Calculated properties

Tl2GaTiAs3O12 [P213, no. 198] by HSE06 -> computed Eg^dir 4.25 eV
CuPt6Cr [P4/mmm, no. 123], P4/mmm order with 67% unlike pairs by PBEsol -> density of electronic states g(E) within roughly 0.4 eV on either side of the Fermi level 1.092 states/eV per atom, DOS spin polarization near EF 29.56 %, largest atomic spin magnetic moment 2.267 μB, magnetocrystalline anisotropy energy E_MCA (positive favors an easy axis) 0.166 meV/atom, MAE density (easy axis if positive) 1.864 MJ/m³, orbital magnetic moment μL of the most magnetic species 0.168 μB
La3Zn3Ge2SbO14 [P321], electrons by HSE06 + spin-orbit coupling -> maximum PF/τ at room temperature 2.7 ×10¹⁰ W/(m K² s), maximum PF/τ at 600 K 7.4 ×10¹⁰ W/(m K² s), maximum PF/τ at 900 K 13 ×10¹⁰ W/(m K² s)
mercury tetraborate [Pmn21, no. 31], at 300 K by r2SCAN -> upper cut-off frequency enclosing 50% of the integrated spectral thermal conductivity κ(ω) for 100 nm grains 290 cm⁻¹, upper cut-off frequency enclosing 90% of the integrated spectral thermal conductivity κ(ω) for 100 nm grains 590 cm⁻¹
La2GeSi [Pmc21] by r2SCAN -> mean La Bader volume 25.6 Å³, mean Ge Bader volume 27.6 Å³, mean Si Bader volume 27.0 Å³
BaRhP2O8 [C2/m, no. 12], at 300 K by r2SCAN -> median mean free path of heat-carrying phonons 4.3 nm, median speed of heat-carrying phonons 2.5 km s⁻¹, median phonon scattering time for heat-carrying modes 1.9 ps
glassy Si15B22N31H32 (at.%, 2.492 g/cm3) by r2SCAN+rVV10 (remark: a learned potential made the glass) -> harmonic specific heat at 100 K 0.187 kJ/(kg K), harmonic specific heat at 150 K 0.362 kJ/(kg K), harmonic specific heat at 200 K 0.543 kJ/(kg K), harmonic specific heat at 250 K 0.721 kJ/(kg K), harmonic specific heat at room temperature 0.886 kJ/(kg K), harmonic specific heat at 400 K 1.16 kJ/(kg K)
Mo4Ti [R-3m, no. 166], (0001) face, 4.5 Å film by PBEsol -> density of electronic states g(E) within roughly 0.2 eV on either side of the Fermi level 1.389 states/eV per atom
AgMo2O2(PO4)(P2O7) [P21/c] by r2SCAN+U -> Vzz(Ag) 5.99 ×10²¹ V/m², quadrupole asymmetry parameter for silver 0.98
hexagonal NiMnGe by r2SCAN -> largest sphere-integrated spin magnetic moment 3.76 μB, relative energy of the lowest-lying non-altermagnetic spin structure (lowest altermagnet taken as zero) -104 meV per magnetic atom
Sr2BaTeO6 [P21/c, no. 14] by r2SCAN -> electron effective mass along b 0.47 mₑ, effective mass of electrons at an angle of 3° to the crystallographic a axis 0.51 mₑ, electron effective mass at 3° from the normal to the ab plane 0.55 mₑ
Fe3RhO6 [R3] by r2SCAN with spin-orbit coupling, self-consistent -> self-consistent r2SCAN magnetocrystalline anisotropy constant K 0.68 MJ/m³, MAE per magnetic atom (r2SCAN, self-consistent) 0.146 meV
In2Al4P3As3 [P3m1] by PBEsol (remark: without LO-TO splitting) -> highest-frequency Γ mode without LO–TO splitting 447 cm⁻¹
HgBaNaSb [F-43m, no. 216] by HSE06 -> ν_VRH 0.320, longitudinal wave speed cL in a polycrystal 2.575 km s⁻¹, transverse elastic wave velocity in the polycrystal 1.324 km s⁻¹, Debye characteristic temperature from elastic data 137.9 K
SrYbZn2O2S2 [P3m1] by r2SCAN -> real dielectric function ε1(633 nm) 4.8, imaginary part of the dielectric function at 633 nm 2.1
ordered Sr0.75Ca0.25S [Cmmm, no. 65] by r2SCAN+rVV10 -> K/G 1.50, longitudinal wave velocity 5.57 km s⁻¹, shear wave velocity 3.31 km s⁻¹, average sound speed v_avg 3.67 km s⁻¹, T_Debye 368 K, theoretical minimum κL 0.77 W/m·K